| compound | symmetry | case | method | remark | result |
|---|---|---|---|---|---|
| CuAg3V4O12 | Immm | under biaxial strain of -1.5% in the (001) plane | CHGNet 0.3.0 (machine-learned potential) | - | strain-induced change in total energy 4.987 meV atom⁻¹; mean biaxial stress (tension positive) -5.295 GPa |
| Ti2PdNi3Al2 | P3m1 | +2% strain applied along the [1-100] axis | PET-OMAD-S (machine-learned potential) | - | strain-induced change in total energy 2.824 meV atom⁻¹; uniaxial stress (tension positive) 3.322 GPa |
| Cu2HgSiSe4 | I-42m | under biaxial strain of -1.5% in the (001) plane | PBEsol+D3(BJ) | - | strain-induced change in total energy 2.171 meV atom⁻¹; mean biaxial stress (tension positive) -1.075 GPa |
| In3Al2N2P3 | R3m | +2.4% uniaxial strain along [1-100], other dimensions held | PBEsol | - | strain-induced change in total energy 4.956 meV atom⁻¹; uniaxial stress (tension positive) 3.403 GPa |
| YbNi4Cd | F-43m | under biaxial strain of -3% in the (111) plane | r²SCAN | - | strain-induced change in total energy 22.75 meV atom⁻¹; mean biaxial stress (tension positive) -9.283 GPa |
| HgZnSn2Sb4 | I-4 | +3% shear strain between [110] and [001] | r2SCAN+D3(BJ)-ATM | - | strain-induced change in total energy 2.723 meV atom⁻¹; shear component of the stress tensor 0.909 GPa |
| laitakarite (Bi4Se3) | R-3m | -4.5% uniaxial strain along [1-100] | r2SCAN+D3(BJ)-ATM | - | strain-induced change in total energy 8.554 meV atom⁻¹; uniaxial stress (tension positive) -1.986 GPa |
| Ca3GaO | Pm-3m | under biaxial strain of -0.8% in the (001) plane | LDA | doubtful: the k-mesh, or the interpolation on it, may be too coarse | strain-induced change in total energy 1.116 meV atom⁻¹; mean biaxial stress (tension positive) -0.822 GPa |
| ordered HgSn0.5Si0.5As2 | I-4 | (001) in-plane biaxial strain of +2%, no out-of-plane cell relaxation | PBEsol | - | strain-induced change in total energy 8.184 meV atom⁻¹; mean biaxial stress (tension positive) 2.412 GPa |
| ordered Zn0.5Hg0.5S | Pmn21 | under biaxial strain of -1.5% in the (001) plane | r²SCAN | - | strain-induced change in total energy 2.198 meV atom⁻¹; mean biaxial stress (tension positive) -0.689 GPa |
| Lu2AlNbO7 | Cm | under biaxial strain of +0.8% in the (001) plane | vdW-DF-cx | - | strain-induced change in total energy 1.097 meV atom⁻¹; mean biaxial stress (tension positive) 1.546 GPa |
| tetrataenite (NiFe) | - | +2.25% axial strain along [110] at fixed cross-section | MEAM (force field) | - | strain-induced change in total energy 4.058 meV atom⁻¹; uniaxial stress (tension positive) 4.904 GPa |
| H3SBr | R3m | -1.5% strain applied along the [1-100] axis | BEEF-vdW | doubtful: it relaxed to a cell whose proportions differ from the given one's by over 8% | strain-induced change in total energy 0.084 meV atom⁻¹; uniaxial stress (tension positive) -0.154 GPa |
| LiO (dilithium peroxide) | P-6m2 | sheared by +4.5% between the [0001] and [11-20] axes | PET-OMat-S (machine-learned potential) | - | strain-induced change in total energy 0.279 meV atom⁻¹; shear component of the stress tensor 0.217 GPa |
| stannite Cu2HgGeS4 | I-42m | under biaxial strain of +1% in the (110) plane | PBEsol | - | strain-induced change in total energy 1.647 meV atom⁻¹; mean biaxial stress (tension positive) 1.343 GPa |
| Co9ZnGa2 | P4/mmm | under biaxial strain of -4.5% in the (001) plane | PBEsol | doubtful | strain-induced change in total energy 24.86 meV atom⁻¹ |
| CaAl2C2 | P-3m1 | under biaxial strain of -1.2% in the (0001) plane | mBEEF | - | strain-induced change in total energy 4.497 meV atom⁻¹; mean biaxial stress (tension positive) -4.558 GPa |
| Nb2TiSiC4 | P3m1 | +1.5% shear strain between [1-100] and [0001] | PET-OMat-S (machine-learned potential) | - | strain-induced change in total energy 0.497 meV atom⁻¹; shear component of the stress tensor 0.769 GPa |
| Ta3ZrW2 | P4/mmm | +3% axial strain along [001] at fixed cross-section | EAM (force field) | - | strain-induced change in total energy 11.19 meV atom⁻¹; uniaxial stress (tension positive) 6.348 GPa |
| CoPtCu5 | R3m | (0001) in-plane biaxial strain of +2.4%, no out-of-plane cell relaxation | EAM (force field) | - | strain-induced change in total energy 12.84 meV atom⁻¹; mean biaxial stress (tension positive) 6.612 GPa |
| Au6CuAl2 | C2/m | +3.6% biaxial strain in the (001) plane, other dimensions held | MACE-MPA-0 (machine-learned potential) | - | strain-induced change in total energy 25.63 meV atom⁻¹; mean biaxial stress (tension positive) 6.037 GPa |
| CoPtPd2Si5 | P3m1 | +3% strain applied along the [0001] axis | HSEsol+SOC | doubtful | strain-induced change in total energy 4.709 meV atom⁻¹ |
| MgCdZnO3 | P-3m1 | -3% strain applied along the [0001] axis | r²SCAN | - | strain-induced change in total energy 7.251 meV atom⁻¹; uniaxial stress (tension positive) -7.108 GPa |
| Si3Ge2Sn | I-4m2 | -3.6% uniaxial strain along [001], other dimensions held | r2SCAN+rVV10 | - | strain-induced change in total energy 12.93 meV atom⁻¹; uniaxial stress (tension positive) -4.925 GPa |